Simulation summary

Q: What does r2SCAN+rVV10 with HSE06 band edges give for the Mg2SiO4(010)/BAs(110) interface?
A: The valence offset (film less substrate) is -3.99 eV and the conduction offset (film less substrate) is 1.04 eV.

Q: What does r2SCAN give for La3NS3 (space group Pnma)?
A: The rms displacement at 298 K (S, a) is 0.103 Å, the rms displacement at 298 K (S, b) is 0.095 Å and the rms displacement at 298 K (S, c) is 0.101 Å.

Q: What does r2SCAN give for MgGa2PbN4 (space group I-42m)?
A: The hole mass (harmonic mean over directions) is 0.291 m_e.

Q: What does r2SCAN+rVV10 give for C26H10F2N4Se2 (space group P-1)?
A: The bulk over shear modulus is 1.81, the longitudinal sound speed is 3.54 km/s, the transverse sound speed is 2.00 km/s, the mean sound speed is 2.22 km/s, the Debye temperature is 297 K and the minimum lattice thermal conductivity is 0.84 W/(m K).

Task: estimate the HISS+SOC result for the (0 0 1) face of LaCa2SbO6 (space group P21/c) (slab thickness = 16.5 Å) (remark: doubtful: the cells may differ in a second way, such as a distortion that only some of them made, so their differences needn't come from the stated change).
Answer: theoretical smallest direct gap 5.099 eV

Q: What does r2SCAN give for Ag5Sr (space group P6/mmm) (-3% isotropic strain within the (11-20) plane)?
A: The lowest optical phonon at the zone centre (negative if imaginary) is 53.01 cm⁻¹.

Task: estimate the r2SCAN result for Pd6AgSn (space group P4/mmm).
Answer: reflectance (450 nm) 56 %, reflectance (550 nm) 60 %, reflectance (633 nm) 62 % and reflectance (650 nm) 63 %

Task: estimate the r2SCAN result for TiTa2Rh9 (space group P4/mmm).
Answer: wavelength (dip in reflectance) 730 nm and reflectance (dip in reflectance) 56 %

Q: What does r2SCAN give for Ru2Ca3O9 (space group P-1)?
A: The magnetic moment is 0.0 μB/atom.

Q: What does r2SCAN give for a neutral S vacancy in NiSbS (space group P213) (S-rich)?
A: The unrelaxed formation energy is 2.47 eV and the change of net moment is 0.0 μB.

Q: What does vdW-DF3-opt1 give for Zr replacing Ti (11-fold site) in Ti2Si3 (space group Fmmm) (1 out of 12) (remark: doubtful: it includes the strain energy of another functional's geometry)?
A: The substitution energy is -0.5 eV.

Q: What does r2SCAN+rVV10 shifted to the HSE06 gap give for Rb4Ag2SbAs (space group Amm2)?
A: The theoretical onset above band gap is 0.48 eV, the onset of direct absorption at 10 per μm is 2.48 eV, the direct absorption at 589 nm is 0.48 per μm and the efficiency of an ideal solar cell 0.5 μm thick by direct absorption is 16.9 %.